VO3 (C2/m, No. 12), neutral O vacancy, site 4i at 0.45 0 0.47, O-rich by r2SCAN+rVV10 => net magnetic moment change Δμ 2 μ_B
Ba2WO5 (Pnma), neutral Ba vacancy, site 4c at 0.02 0.25 0.21, Ba-rich by r2SCAN meta-GGA => net magnetic moment change Δμ 0.0 μ_B
perovskite InCrO3, neutral O vacancy, site 4c at 0.44 0.25 0.63, O-rich by r2SCAN+U => net magnetic moment change Δμ 0.0 μ_B
SrZn(SeO3)2 (P21/c, No. 14), neutral Se vacancy, site 4e at 0.47 0.5 0.72, Se-rich by r2SCAN meta-GGA (remark: ends as another defect, in which one O atom has moved into the empty site) => net magnetic moment change Δμ 0.0 μ_B
15R-BaMnO3 (R-3m, No. 166), neutral Mn vacancy, site 6c at 0 0 0.36, Mn-rich by r2SCAN+U => net magnetic moment change Δμ 1 μ_B